{"formula": "NbP", "sg": "P6̄m2", "xc": "r2SCAN", "states at the Fermi level per eV per atom of its element (Nb 4d)": 0.34, "states at the Fermi level per eV per atom of its element (P 3p)": 0.027}
{"formula": "Tl₅BiTe₄", "sg": "C2/m", "xc": "r2SCAN", "electron effective mass [m_e]": 0.20}
{"formula": "Pb₅CdSeTe₅", "sg": "P3m1", "case": "-2.4% biaxial strain in (0001), no Poisson relaxation", "xc": "GLLB-SC", "electron effective mass [m_e]": 0.21}
{"formula": "Na2CaTeS4", "sg": "Imma", "xc": "r2SCAN", "energy above hull [meV/atom]": 82, "cohesive energy [eV/atom]": 3.44, "density [g/cm³]": 3.14, "formation energy with spin-orbit coupling [eV/atom]": -1.139}